Computed values

crystal, space group, theory, remark, result
CsPbIBr2, No. 62, r2SCAN+rVV10, -, conventional cell volume (Z = 4) 790.4 Å³
VTi2SiC4, No. 156, r²SCAN, -, conventional cell volume 95.51 Å³; number of formula units Z 1
vacancy-ordered double perovskite Cs2SnBr6, -, MACE-MPA-0+D3(BJ) (machine-learned potential), -, conventional cell volume 1293 Å³; number of atoms in the cell 36; volume per atom 35.92 Å³
As23Se2S24Br23, P1, HSE06+D3, -, conventional cell volume (72 atoms) 1772 Å³
ErS2, No. 14, PBEsol, -, conventional cell volume (12 atoms) 225.1 Å³
HfTe, P-6m2, PET-OMat-S (machine-learned potential), -, conventional cell volume (2 atoms) 47.25 Å³
Ni, Fm-3m, r²SCAN, -, conventional cell volume (4 atoms) 42.22 Å³
NaLa2Sb3O11, No. 201, r²SCAN, -, conventional cell volume 879.9 Å³; number of formula units Z 4; volume per atom 12.94 Å³
AlIn2N2P, No. 156, r²SCAN, -, conventional cell volume 99.66 Å³; number of atoms in the cell 6
cubic sodium tungsten bronze Na3W4O12, No. 204, r²SCAN, -, conventional cell volume 451.4 Å³; number of atoms in the cell 38; volume per atom 11.88 Å³
TiTa, Cmmm, PBE, -, conventional cell volume 70.74 Å³; number of formula units Z 2
K3CdB5O10, No. 14, PBE, it relaxed far from the starting structure, conventional cell volume 1139 Å³; number of formula units Z 4
Na3DyEr2S6, No. 12, r²SCAN, -, conventional cell volume (24 atoms) 534.2 Å³
Ca2HgWO6, No. 14, r²SCAN, -, conventional cell volume 261.0 Å³; number of formula units Z 2
In6GaAs6Sb, No. 160, PET-OMAD-S (machine-learned potential), -, "conventional cell volume (hexagonal axes, Z = 3) 1191 Å³"
InTeS, No. 4, r2SCAN+rVV10, -, conventional cell volume (Z = 4) 373.9 Å³